Calculated properties

Within DFT (LDA), NbTaCs2O6 (P4/mmm) is found to have a unit-cell volume of 134.2 Å³ and a number of formula units Z of 1. AlCuNiTi (P4mm) was studied in PET-OMat-S (machine-learned potential), where its unit-cell volume equals 53.16 Å³ and its number of formula units Z equals 1. Within PET-OMat-S (machine-learned potential), AlAuAg (Cmcm) is found to have a unit-cell volume (12 atoms) of 201.2 Å³ and a volume per atom of 16.76 Å³. Within r2SCAN+rVV10, Cu3BrCl2 (I-4m2) is found to have a unit-cell volume (12 atoms) of 239.0 Å³. Within PBE+U, NiSrBaO3 (C2/c) is found to have a unit-cell volume of 790.1 Å³ and a number of atoms in the cell of 48. MoW3Se4S4 (P3m1) was studied in r2SCAN+rVV10, where its unit-cell volume (12 atoms) equals 232.1 Å³. Within DFT-PBE, VLaBN (P4/nmm) is found to have a unit-cell volume (8 atoms) of 114.0 Å³. GeC (germanium carbide) (P63/mmc) was studied in r2SCAN+D3(BJ), where its unit-cell volume equals 71.19 Å³ and its number of atoms in the cell equals 4. AgK2Br5 (I4mm) was studied in MACE-MPA-0 (machine-learned potential), where its unit-cell volume (Z = 2) equals 553.8 Å³. γ-magnesium orthosilicate was studied in MACE-MPA-0+D3(BJ) (machine-learned potential), where its unit-cell volume equals 533.6 Å³ and its number of atoms in the cell equals 56. Within SevenNet-l3i5 (machine-learned potential), Au2Sc (I4/mmm) is found to have a unit-cell volume (Z = 2) of 112.9 Å³. Mg3V2O5 (C2/m) was studied in r2SCAN+U, where its unit-cell volume equals 192.2 Å³ and its number of atoms in the cell equals 20.